Calculations on the Mg0.125Cd0.0625Zn0.8125O/MgZnO (6.25% Mg) heterojunction, strained to Mg0.0625Zn0.9375O (0001) with HSE06+SOC (remark: this method failed a lab check: barrier for holes) yield a valence band lineup (Mg0.125Cd0.0625Zn0.8125O measured from Mg0.0625Zn0.9375O) of -0.013 eV.